Q: What does r2SCAN+rVV10 give for fcc Au(100) grown on tetragonal BaHI(001)?
A: The shortest nearest-neighbour distance across the interface is 3.03 Å and the dipole potential step across the interface is 0.670 eV.